First-principles data

r2SCAN gives Ta5Ga3 (I4/mcm) a bulk modulus K of 195 GPa.
PBEsol gives Al3PN2 (I-4m2) a bulk modulus K of 146 GPa.
r2SCAN gives CaOsSb (Pnma) a bulk modulus K of 109 GPa.
r2SCAN predicts that LiCu2Si (Fm-3m) has a bulk modulus K of 117 GPa.
r2SCAN predicts that MoFeP2 (P63/mmc) has a bulk modulus K of 189 GPa.
r2SCAN gives MgAl2TiO6 (R3) a bulk modulus K of 221 GPa.
Measurements on CaAl2 (Fd-3m) find a bulk modulus of 47 GPa. PET-OMAD-S (machine-learned potential) predicts that C15 CaAl2 has a bulk modulus K of 54 GPa.
PET-MAD-S 1.6 (machine-learned potential) gives Ba2MgWS6 (Fm-3m) a bulk modulus K of 66 GPa.